According to r2SCAN with HSE06 band edges, iron on the magnesium site (Fe_Mg) in Mg₂ZnS₃ (Cc, #9) (crystallographic site 4a located at 0, 0.08, 0) has a zero phonon line (electron capture at charge +1) of 2.52 eV, a relaxation energy (electron capture at charge +1) of 0.38 eV, a mean phonon energy (electron capture at charge +1) of 38 meV, a lower bound on the Huang Rhys factor (electron capture at charge +1) of 10.0, a classical barrier to nonradiative capture (electron capture at charge +1) of 3.03 eV and an emission peak if radiative (electron capture at charge +1) of 2.14 eV.
At the r2SCAN with HSE06 band edges level, C on O's site in TaON (C2/m) (site 4i at 0.36 0 0.79) (remark: further charges may be stable) shows a zero phonon line (hole capture at charge -2) of 1.73 eV, a relaxation energy (hole capture at charge -2) of 0.74 eV, a mean phonon energy (hole capture at charge -2) of 56 meV, a lower bound on the Huang Rhys factor (hole capture at charge -2) of 13.3, a classical barrier to nonradiative capture (hole capture at charge -2) of 0.33 eV and an emission peak if radiative (hole capture at charge -2) of 0.99 eV.
According to r2SCAN+rVV10 with HSE06 band edges, C vacancy in C17H16N2 (P-1) (site 2i at 0.15 0.85 0.67) has a zero phonon line (hole capture at charge -1) of 3.25 eV, a relaxation energy (hole capture at charge -1) of 1.04 eV, an emission peak if radiative (hole capture at charge -1) of 2.21 eV and an emission width at 300 K (hole capture at charge -1) of 0.65 eV.
At the r2SCAN with HSE06 band edges level, carbon on the phosphorus site (C_P) in NaZnP (P4/nmm, #129) shows a zero phonon line (electron capture at charge 0) of 1.36 eV, a relaxation energy (electron capture at charge 0) of 0.38 eV, a mean phonon energy (electron capture at charge 0) of 28 meV, a lower bound on the Huang Rhys factor (electron capture at charge 0) of 13.3, a classical barrier to nonradiative capture (electron capture at charge 0) of 0.63 eV and an emission peak if radiative (electron capture at charge 0) of 0.98 eV.